Computed values

NaZnP (P4/nmm) (compare: structure) was studied in LDA against the same structure, where its energy in LDA above the lower structure in its try's report equals 4 meV per atom.
FeSi-type PtGa (compare: structure) was studied in LDA against the same structure, where its energy in LDA above the lower structure in its try's report equals -14 meV per atom.